[r²SCAN] HfNi₂ZnAl₄ in No. 139: electron occupation of the 3p subshell per aluminum atom = 2.4, EF-referenced center of mass of the occupied Al 3p partial DOS = -3.96 eV
[r²SCAN] TlS₂AtO₈ in No. 12: electron occupation of the 6p subshell per astatine atom = 3.2, occupied At 6p band center relative to the valence band maximum = -2.74 eV, electron occupation of the 2p subshell per oxygen atom = 4.8, occupied O 2p band center relative to the valence band maximum = -3.16 eV
[r²SCAN] Ti₅Ru₄Pd in No. 123: electron occupation of the 3d subshell per titanium atom = 2.8, EF-referenced center of mass of the occupied Ti 3d partial DOS = -2.78 eV, electron occupation of the 4d subshell per ruthenium atom = 7.4, EF-referenced center of mass of the occupied Ru 4d partial DOS = -3.19 eV, electron occupation of the 4d subshell per palladium atom = 9.2, EF-referenced center of mass of the occupied Pd 4d partial DOS = -4.25 eV
[r2SCAN+rVV10] InSn₂Bi in No. 139: electron occupation of the 5p subshell per tin atom = 2.4, EF-referenced center of mass of the occupied Sn 5p partial DOS = -2.77 eV, electron occupation of the 6s subshell per bismuth atom = 1.7, EF-referenced center of mass of the occupied Bi 6s partial DOS = -10.91 eV, electron occupation of the 6p subshell per bismuth atom = 3.1, EF-referenced center of mass of the occupied Bi 6p partial DOS = -2.84 eV
[r2SCAN+U] Ca₂BiNiO₆ in No. 11: electron occupation of the 3d subshell per nickel atom = 8.1, EF-referenced center of mass of the occupied Ni 3d partial DOS = -3.31 eV, electron occupation of the 6s subshell per bismuth atom = 0.9, EF-referenced center of mass of the occupied Bi 6s partial DOS = -9.33 eV, electron occupation of the 6p subshell per bismuth atom = 1.1, EF-referenced center of mass of the occupied Bi 6p partial DOS = -4.65 eV
[r²SCAN] Pr₃Au₆Sn₅ in No. 59: electron occupation of the 5p subshell per tin atom = 2.9, EF-referenced center of mass of the occupied Sn 5p partial DOS = -3.18 eV
[r²SCAN] Y3NiIn3Ga2 in P-62m: electron occupation of the 5p subshell per indium atom = 2.3, EF-referenced center of mass of the occupied In 5p partial DOS = -3.12 eV, electron occupation of the 4s subshell per gallium atom = 1.1, EF-referenced center of mass of the occupied Ga 4s partial DOS = -6.73 eV, electron occupation of the 4p subshell per gallium atom = 2.4, EF-referenced center of mass of the occupied Ga 4p partial DOS = -2.42 eV
[r²SCAN] ZrCo2Ge2 in I4/mmm: electron occupation of the 4p subshell per germanium atom = 3.1, EF-referenced center of mass of the occupied Ge 4p partial DOS = -4.06 eV
[r2SCAN+U] langbeinite K₂Ni₂(SO₄)₃: electron occupation of the 2p subshell per oxygen atom = 5.0, occupied O 2p band center relative to the valence band maximum = -3.00 eV
[r2SCAN+U] Ra2CuMn(P2O7)2 in P1: electron occupation of the 2p subshell per oxygen atom = 5.1, occupied O 2p band center relative to the valence band maximum = -4.17 eV
[r²SCAN] CrRhPt in No. 12: electron occupation of the 3d subshell per chromium atom = 4.9, EF-referenced center of mass of the occupied Cr 3d partial DOS = -2.20 eV, electron occupation of the 4d subshell per rhodium atom = 8.3, EF-referenced center of mass of the occupied Rh 4d partial DOS = -2.67 eV, electron occupation of the 5d subshell per platinum atom = 8.9, EF-referenced center of mass of the occupied Pt 5d partial DOS = -3.79 eV
[r²SCAN] Mn₅Si₃ in No. 65: electron occupation of the 3d subshell per manganese atom = 5.9, EF-referenced center of mass of the occupied Mn 3d partial DOS = -2.57 eV, electron occupation of the 3p subshell per silicon atom = 3.1, EF-referenced center of mass of the occupied Si 3p partial DOS = -4.66 eV
[r²SCAN] CsBe₂PH₂ in No. 63: electron occupation of the 5p subshell per cesium atom = 5.9, occupied Cs 5p band center relative to the valence band maximum = -8.57 eV, electron occupation of the 3p subshell per phosphorus atom = 4.0, occupied P 3p band center relative to the valence band maximum = -1.30 eV, electron occupation of the 1s subshell per hydrogen atom = 1.1, occupied H 1s band center relative to the valence band maximum = -4.49 eV
[r2SCAN+rVV10] Sr₂Y₄Sb₃N₂ in No. 139: electron occupation of the 2p subshell per nitrogen atom = 4.3, EF-referenced center of mass of the occupied N 2p partial DOS = -2.98 eV
[r2SCAN+rVV10] K₂BaSnTe₄ in No. 121: electron occupation of the 5p subshell per tin atom = 2.3, electron occupation of the 5s subshell per tellurium atom = 1.8, occupied Te 5s band center relative to the valence band maximum = -10.11 eV, electron occupation of the 5p subshell per tellurium atom = 4.9, occupied Te 5p band center relative to the valence band maximum = -1.41 eV
[r²SCAN] La₂CuIn₂ in No. 12: electron occupation of the 5s subshell per indium atom = 1.2, EF-referenced center of mass of the occupied In 5s partial DOS = -5.41 eV, electron occupation of the 5p subshell per indium atom = 2.3, EF-referenced center of mass of the occupied In 5p partial DOS = -1.51 eV
[r²SCAN] Sc₂PdGe₃ in No. 8: electron occupation of the 4p subshell per germanium atom = 2.9, EF-referenced center of mass of the occupied Ge 4p partial DOS = -3.42 eV
[r2SCAN+rVV10] α-ZrNCl: electron occupation of the 4d subshell per zirconium atom = 2.0, occupied Zr 4d band center relative to the valence band maximum = -3.37 eV, electron occupation of the 2p subshell per nitrogen atom = 4.1, occupied N 2p band center relative to the valence band maximum = -2.61 eV, electron occupation of the 3p subshell per chlorine atom = 5.4, occupied Cl 3p band center relative to the valence band maximum = -3.01 eV
[r²SCAN] modderite (CoAs): electron occupation of the 3d subshell per cobalt atom = 8.0, EF-referenced center of mass of the occupied Co 3d partial DOS = -2.17 eV, electron occupation of the 4s subshell per arsenic atom = 1.7, EF-referenced center of mass of the occupied As 4s partial DOS = -12.16 eV, electron occupation of the 4p subshell per arsenic atom = 3.6, EF-referenced center of mass of the occupied As 4p partial DOS = -4.80 eV
[r2SCAN+rVV10] C₂H₁₂N₆O₈S₂Zn in No. 122: electron occupation of the 2p subshell per nitrogen atom = 4.2, occupied N 2p band center relative to the valence band maximum = -4.76 eV, electron occupation of the 1s subshell per hydrogen atom = 0.5, occupied H 1s band center relative to the valence band maximum = -7.23 eV, electron occupation of the 3p subshell per sulfur atom = 1.2, occupied S 3p band center relative to the valence band maximum = -6.19 eV
[r2SCAN+U] BaDy2CoO5 in Immm: electron occupation of the 5p subshell per barium atom = 5.9, occupied Ba 5p band center relative to the valence band maximum = -12.29 eV, electron occupation of the 5d subshell per dysprosium atom = 1.3, occupied Dy 5d band center relative to the valence band maximum = -3.38 eV, electron occupation of the 3d subshell per cobalt atom = 7.2, occupied Co 3d band center relative to the valence band maximum = -2.88 eV
[r²SCAN] HfS₂ in No. 11: electron occupation of the 5d subshell per hafnium atom = 2.6, electron occupation of the 3p subshell per sulfur atom = 4.6, occupied S 3p band center relative to the valence band maximum = -2.71 eV
[r2SCAN+rVV10] C₁₈H₁₄N₄O₂S in No. 2: electron occupation of the 2p subshell per nitrogen atom = 2.9, occupied N 2p band center relative to the valence band maximum = -5.10 eV, electron occupation of the 3p subshell per sulfur atom = 3.8, occupied S 3p band center relative to the valence band maximum = -3.36 eV
[r²SCAN] CsPa(AsO₄)₂ in No. 164: electron occupation of the 5p subshell per cesium atom = 6.0, occupied Cs 5p band center relative to the valence band maximum = -5.56 eV, electron occupation of the 6d subshell per protactinium atom = 1.6, occupied Pa 6d band center relative to the valence band maximum = -3.57 eV, electron occupation of the 5f subshell per protactinium atom = 1.5, occupied Pa 5f band center relative to the valence band maximum = -2.51 eV